Computed values

According to r²SCAN, the (311) surface of Ta2O5 [Fm-3m] has a specific surface energy of 1.2 J m⁻².

According to r²SCAN, a (101̄0) slab of hexacelsian (BaAl₂Si₂O₈) [P3̄] (terminated by a half layer of BaO₂ over AlSiO) has a specific surface energy of 1.3 J m⁻².

According to r²SCAN, a (101̄2) slab of CrAs [P6₃/mmc] has a specific surface energy of 1.2 J m⁻².

At the r²SCAN level, a (101̄0) slab of Hf₂SnN MAX phase (remark: perhaps lowered by a distortion) shows a specific surface energy of 1.3 J m⁻².

At the r²SCAN level, a (43̄1̄1) slab of Mn₄Co₃ [R3̄] shows a specific surface energy of 2.6 J m⁻².

According to r²SCAN, a (001) slab of Ba₃SrSb₂O₉ [P1̄] has a specific surface energy of 0.9 J m⁻².

According to r2SCAN+rVV10, a (102) slab of B₁₀F₁₂ [I4₁/a] has a specific surface energy of 0.1 J m⁻².

According to GGA-PBEsol, the (201) surface of Li3NiIr5Zn [Cm] (no spin) has a specific surface energy of 1.6 J m⁻².

According to r2SCAN+rVV10, a (111) slab of ScIrSe₃ [Pna2₁] (remark: may be polar) has a specific surface energy of 0.8 J m⁻².

According to r²SCAN, the (110) surface of Ni3AsS [Pmc21] (9.5 Å film) has a specific surface energy of 1.0 J m⁻².

At the r²SCAN level, a (011) slab of Zr₃Ti₂Si₃ [Pnma] shows a specific surface energy of 1.9 J m⁻².

At the r²SCAN level, a (110) slab of UNi₄Cu [F4̄3m] shows a specific surface energy of 2.2 J m⁻².

At the r²SCAN level, a (101̄0) slab of ZrCu₂Ga [P6₃/mmc] (thickness t = 7.2 Å) shows a specific surface energy of 2.2 J m⁻².

At the r²SCAN level, a (001) slab of BaFe₂Ge₂ [I4/mmm] shows a specific surface energy of 0.8 J m⁻².

According to r²SCAN, the (11-23) surface of Fe12GaSi3 [R-3m] has a specific surface energy of 2.1 J m⁻².

At the r2SCAN+rVV10 level, a (0001) slab of KZr₃F₁₃ [R3̄m] shows a specific surface energy of 0.2 J m⁻².

According to r²SCAN, a (221) slab of TaO [Pm3̄m] has a specific surface energy of 2.5 J m⁻².

According to r2SCAN+rVV10, a (001) slab of C₅H₄N₂O₅Pb [P2₁/c] (terminated by H (out of PbH₂O) over H (out of PbH₂O), O (out of CO₂N), H (out of CHON), CON (out of CHON), C₃O, CON (out of CO₂N), H, PbHO (out of PbH₂O), PbHO (out of PbH₂O) and H) has a specific surface energy of 0.4 J m⁻².

According to r²SCAN, a (111) slab of GdCu₄Au [F4̄3m] has a specific surface energy of 1.5 J m⁻².

According to r²SCAN, the (0001) surface of Fe6Ta4O19 [P-31m] (remark: may be polar) has a specific surface energy of 0.8 J m⁻².

According to r²SCAN, the (01-18) surface of Y2AgSiAs [R3m] has a specific surface energy of 1.2 J m⁻².

At the r²SCAN level, a (0001) slab of Ti₂NiB₃ [R3̄m] (spin-unpolarized) shows a specific surface energy of 1.6 J m⁻².

According to r2SCAN+rVV10, a (11̄1) slab of LiMoOCl₂F₃ [P1̄] has a specific surface energy of 0.3 J m⁻².

At the r²SCAN level, a (100) slab of DyPt₂Ge₂ [P4/nmm] (terminated by DyPt₂Ge₂ over DyPt₂Ge₂) shows a specific surface energy of 1.1 J m⁻².